Simulation summary

Formula & Symmetry & Method & Theoretical band gap [eV] \\
\hline
Zr$_{6}$BSi$_{2}$ & #189 & HSE & 0.00 \\
Cs$_{2}$Be$_{2}$S$_{3}$ & #15 & HSE & 4.40 \\